Computed values

formula & space group & case & method & result \\
\hline
La$_{5}$YNi$_{4}$Au$_{4}$ & P$\bar{1}$, no. 2 & - & HSE06 & theoretical E$_{g}$ 0.00 eV \\
Mg3CdTe4 & P-43m & interstitial Te & r²SCAN+rVV10 with HSE06 band edges & trap level E$_{t}$ − E$_{v}$ (2+/0) 0.57 eV; trap depth E$_{c}$ − E$_{t}$ (2+/0) 2.19 eV; trap level E$_{t}$ − E$_{v}$ (0/2-) 2.53 eV; trap depth E$_{c}$ − E$_{t}$ (0/2-) 0.22 eV \\